Simulation summary

At the r2SCAN meta-GGA level, Ti$_{2}$Mn$_{2}$CoSn (space group P$\bar{3}$m1) shows a shear modulus G of 57 GPa and a Young's modulus of 146 GPa.

According to G0W0+BSE, RbScO$_{2}$ (space group P6$_{3}$/mmc) (at 1.5 GPa) has a lowest direct exciton binding energy of 0.585 eV and an index of refraction n at a wavelength of 589 nm accounting for electron-hole attraction of 2.026.

At the PET-MAD-S 1.6 (machine-learned potential) level, ordered ZnS$_{0.4}$Se$_{0.6}$ (space group Imm2) shows a volume per atom of 21.4 Å^3/atom.

At the HSE06 hybrid DFT level, RaGaSiH (space group P3m1) shows a computed E$_{g}$ (direct) of 1.42 eV, a computed E$_{g}$ (with SOC) of 1.04 eV and a computed lowest direct energy gap with spin–orbit effects of 1.38 eV.

At the r2SCAN with HSE06 band edges level, Ho on Ag's site in Ag2BeGeSe4 (space group I-4) (site 2c at 0 0.5 0.25) (remark: further charges may be stable) shows a non-4f unpaired-electron count for net charge +2 of 0.00, a non-4f unpaired-electron count for net charge +1 of 1 and a non-4f unpaired-electron count for net charge 0 of 0.00.

At the r2SCAN meta-GGA level, Sr$_{2}$MgAg$_{2}$ (space group C2/m) shows a VLT (10 nm film) of 46 %, a width of the hyperbolic frequency range of 0.00 eV and an average imaginary part of the interband relative permittivity (800–2500 nm) of 38.

According to r2SCAN+U, LiLa$_{2}$FeO$_{6}$ (space group R$\bar{3}$) (at 300 K) has a lattice thermal conductivity of 2.4 W m⁻¹ K⁻¹, a phonon thermal conductivity of the isotopically pure crystal of 2.4 W m⁻¹ K⁻¹, a phonon thermal conductivity for a grain size of 100 nm of 2.2 W m⁻¹ K⁻¹, a lattice thermal diffusivity α$_{L}$ of 0.83 mm²/s, an isochoric heat capacity per unit volume of 2.89 MJ/(m³ K) and a heat-capacity-weighted relative anharmonic linewidth (% of phonon frequency) of 3.5.

At the r2SCAN meta-GGA level, MgRhPtAl (space group F-43m) shows an intensity reflection coefficient at 450 nm of 39 %, an intensity reflection coefficient at 550 nm of 52 %, an intensity reflection coefficient at 633 nm of 56 % and an intensity reflection coefficient at 650 nm of 55 %.

At the r2SCAN+rVV10 level, non-crystalline HfYON (25.3 at.% Hf, 12.4 at.% Y, 48.6 at.% O and 13.7 at.% N) (remark: a learned potential made the glass) shows a phonon heat capacity C$_{v}$(100 K) in the harmonic approximation of 0.128 J/(g K), a phonon heat capacity C$_{v}$(150 K) in the harmonic approximation of 0.188 J/(g K), a phonon heat capacity C$_{v}$(200 K) in the harmonic approximation of 0.234 J/(g K), a phonon heat capacity C$_{v}$(250 K) in the harmonic approximation of 0.268 J/(g K), a phonon heat capacity C$_{v}$(300 K) in the harmonic approximation of 0.293 J/(g K) and a phonon heat capacity C$_{v}$(400 K) in the harmonic approximation of 0.324 J/(g K).

At the r2SCAN meta-GGA level, LaPt$_{2}$Ge$_{2}$ (space group P2$_{1}$/m) shows a DOS at the Fermi level (SOC included) of 0.46 per eV per atom.

At the r2SCAN+DMFT at 600 K with a fixed double counting level, Fe$_{2}$Ge (space group P$\bar{3}$m1) (double counting: fixed, bands: r2scan, kelvin: 600) shows a relative DMFT spectral weight of the magnetic ions at the poorer gap edge (taken as 0 for no gap or a gap set by a wide band) of 0.00 % and an average long-lived magnetic moment of the Fe atoms from DMFT of 1.11 μ_B.

According to r2SCAN meta-GGA, Ca$_{2}$HoTaO$_{6}$ (space group P2$_{1}$/c) has a frequency ω of the strongest infrared-active mode of 269 1/cm, an integrated intensity of the strongest infrared absorption band of 1439 km/mol, a sum of IR intensities of 10836 km/mol and an ω$_{LO}$,max of 718 1/cm.

At the r2SCAN+rVV10 level, the interface between Tl(0001) and ilmenite-type MgTiO$_{3}$(10$\bar{1}$4) (remark: this method failed a lab check: a work of adhesion's change between two substrates) shows an ideal work of separation (W$_{sep}$) of 0.470 J m-2, a work of adhesion (lesser of the work of separation and twice the metal surface energy) of 0.471 J m-2 and a Young–Dupré contact angle of 89.8 °.

At the r2SCAN meta-GGA level, Rb$_{2}$CaH$_{4}$ (space group I4/mmm) shows a distance to the convex hull of 4 meV per atom, an atomization energy per atom of 2.28 eV per atom and a D$_{calc}$ of 2.41 g/cm³.

According to dielectric-dependent PBE0, the amorphous Ga$_{0.9}$B$_{0.1}$O$_{1.5}$/4H-SiC insulator-semiconductor interface (remark: a learned potential made the glass) has a computed energy gap of the insulator of 5.128 eV.

According to r2SCAN meta-GGA, amorphous Fe79B11Si10 (remark: a learned potential made the glass; this method failed its lab check) has a κ$_{ph}$ at 300 K of 0.94 W m⁻¹ K⁻¹.

At the r2SCAN meta-GGA level, LuBiO3 (space group Pnma) (at 600 K) shows a cubic anharmonic force as a percentage of the harmonic force at classical thermal displacements of 24, a four-phonon share of heat-carrying phonon scattering in per cent of 16 and a percentage of κ$_{lat}$ carried by phonon coherences of 21.

At the HSE06 hybrid DFT level, an O monovacancy in zircon (ZrSiO$_{4}$) shows a total spin moment for q = +2 of 0 μ_B, a total spin moment for q = 0 of 0 μ_B and a total spin moment for q = -1 of 1 μ_B.

At the r2SCAN meta-GGA level, La$_{2}$MnZnN (space group P4/mmm) shows a D(E$_{F}$) of 0.29 per eV per atom.

At the SevenNet-l3i5 (machine-learned potential) level, Hf2V3Rh (space group R-3m) (remark: without LO-TO splitting) shows a highest Γ-point phonon frequency of 281 1/cm.

According to DFT (PBEsol), the (100) face of Mg$_{2}$Pd$_{5}$Al (space group Pbam) (13.5 Å film) has a mean density of states in a window of roughly ±0.2 eV centred on E$_{F}$ of 0.324 states/eV per atom.

According to a dielectric-dependent hybrid + SOC, the interface of β-(In$_{0.125}$Ga$_{0.875}$)$_{2}$O$_{3}$ with β-Al$_{0.5}$In$_{0.5}$GaO$_{3}$ on a (010) β-Al$_{0.5}$In$_{0.5}$GaO$_{3}$ substrate (remark: this method failed a lab check: barrier for holes) has a valence-band offset (β-(In0.125Ga0.875)2O3 minus β-Al0.5In0.5GaO3) of -0.197 eV.

At the r2SCAN meta-GGA level, Sr$_{3}$Ag$_{3}$Zn (space group C2/m) shows a Sr 4d projected DOS at the Fermi level (states/eV per Sr atom) of 0.58, an Ag 4d projected DOS at the Fermi level (states/eV per Ag atom) of 0.024 and a Zn 3d projected DOS at the Fermi level (states/eV per Zn atom) of 0.004.

At the r2SCAN meta-GGA level, Zr4Co3Rh (space group Pm) shows a volume per atom of 16.7 Å^3/atom.